Calculated properties

[r2SCAN meta-GGA] Pd1 Pt1 Sn1 Y1 (F-43m, cubic): cell volume (16 atoms) = 309.0 Å³
[HSE06 hybrid DFT] F6 K2 Li1 Rh1 (Fm-3m, cubic): cell volume (Z = 4) = 529.3 Å³
[r2SCAN meta-GGA] orthorhombic cadmium diphosphide: cell volume = 280.1 Å³, number of atoms in the cell = 12
[r2SCAN meta-GGA] B2 Ca1 Pt3 (P6/mmm, hexagonal): cell volume (Z = 1) = 83.86 Å³, volume per atom = 13.98 Å³
[GFN1-xTB (tight binding)] Mo1 S3 Se1 W1 (Pm, monoclinic) (remark: doubtful: it relaxed to a cell whose proportions differ from the given one's by over 8%): cell volume (6 atoms) = 105.3 Å³
[PET-MAD-S 1.6 (machine-learned potential)] Br2 Cs1 I1 Pb1 (Amm2, orthorhombic): cell volume (Z = 2) = 447.5 Å³
[r2SCAN meta-GGA] ThNF (R-3m): cell volume (hexagonal axes, Z = 6) = 282.7 Å³
[r2SCAN meta-GGA] wolfram (W) (Pm-3n, cubic): cell volume = 129.1 Å³, number of atoms in the cell = 8